DFT results

| crystal | space group | theory | remark | unscreened plasma energy averaged over polarisation directions [eV] |
|---|---|---|---|---|
| RhTaO₄ | No. 65 | GGA-PBEsol | doubtful | 2.027 |